{"formula": "half-Heusler ZrIrSb", "xc": "PET-OMAD, quasi-harmonic to first order, at constant pressure (on a structure that the potential relaxed and DFT didn't)", "heat capacity at constant pressure at 300 K by a learned potential [J/(mol K)]": 72.3}
{"formula": "chalcopyrite CdSnP2", "sg": "I-42d", "xc": "a learned potential, harmonic, on a structure that the potential relaxed and DFT didn't", "first phononic band gap edge ratio from a machine-learned interatomic potential (upper/lower, 1 when there is no gap)": 1.55, "EZP (ML potential) [meV atom⁻¹]": 38.5, "vibrational entropy at 298 K from a machine-learning potential [J/(mol K)]": 128.4, "measured": "standard entropy = 150.7 J/(mol K)"}
{"formula": "CoNi₂Be₅", "sg": "P4/mmm, No. 123", "xc": "PBEsol, harmonic", "top-to-bottom frequency ratio of the lowest-lying gap in the PBEsol phonon spectrum (1 when there is no gap)": 1.34, "PBEsol zero-point energy [meV atom⁻¹]": 71.6, "vibrational entropy at 298 K (PBEsol) [J/(mol K)]": 127.2, "vibrational heat capacity at 298 K from PBEsol harmonic phonon calculations [J/(mol K)]": 148.0}
{"formula": "K₂Na₃LiSb₂", "sg": "P-4m2, No. 115", "case": "element: Li", "xc": "PET-MAD, harmonic (on a structure that the potential relaxed and DFT didn't)", "first phononic band gap edge ratio from a machine-learned interatomic potential (upper/lower, 1 when there is no gap)": 1.12, "EZP (ML potential) [meV atom⁻¹]": 23.7, "vibrational entropy at 298 K from a machine-learning potential [J/(mol K)]": 320.8, "MLIP harmonic CV(298 K) [J/(mol K)]": 192.0, "average vibrational frequency of Li from a machine-learning potential [cm^-1]": 206, "single-axis rms vibrational amplitude of lithium at 298 K with a machine learning interatomic potential [Å]": 0.212}